DFT results

PBE0 run on Mg3ZnV2O8 (space group No. 166) (remark: another spin order may be lower) finished: total magnetic moment per formula unit = 2.00 μ_B
r²SCAN run on ScRuPdSn (space group F-43m) finished: total magnetic moment per formula unit = 0.15 μ_B
GGA-PBE run on SmAgPb (space group No. 186) (remark: 4f moments left out) finished: total magnetic moment per formula unit = 0.00 μ_B
r²SCAN run on Ni3Ga2S2 (space group No. 166) finished: total magnetic moment per formula unit = 0.41 μ_B
HSE run on MnNi5 (space group Cmmm) finished: total magnetic moment per formula unit = 8.00 μ_B
r²SCAN run on KZn2F6 (space group P-31m) (remark: the magnetic order is undecided) finished: total magnetic moment per formula unit = 1.00 μ_B
r²SCAN run on NaInSn2 (space group No. 19) finished: total magnetic moment per formula unit = 0.00 μ_B
r²SCAN run on SrPb3S4 (space group No. 166) finished: total magnetic moment per formula unit = 0.00 μ_B
r2SCAN+rVV10 run on NaTlS3 (space group No. 36) finished: total magnetic moment per formula unit = 0.00 μ_B
r²SCAN run on Mn4CrSbO8 (space group No. 5) finished: total magnetic moment per formula unit = 0.00 μ_B
HSE run on MgBe2S3 (space group No. 9) finished: total magnetic moment per formula unit = 0.00 μ_B
r2SCAN+rVV10 run on Ho4MgS7 (space group No. 8) (remark: 4f moments left out) finished: total magnetic moment per formula unit = 0.00 μ_B